First-principles data

| Crystal | Space group | Functional | Result |
|---|---|---|---|
| GdZnSi | P-6m2 | PET-OMat-S (machine-learned potential) | unit cell volume (3 atoms) 60.82 Å³; volume per atom 20.27 Å³ |
| monoclinic CaCd2Mg2Se6Zn | Cm | MACE-MPA-0+D3(BJ) (machine-learned potential) | unit-cell volume 666.7 Å³; number of atoms in the cell 24 |
| Be2Ni3F13 | P-1 | r2SCAN+U | unit cell volume 207.2 Å³; number of formula units Z 1; volume per atom 11.51 Å³ |
| rhombohedral Pd5SiSn | R3m | DFT-PBE | volume of the conventional unit cell (hexagonal axes) 353.7 Å³; number of formula units Z 3 |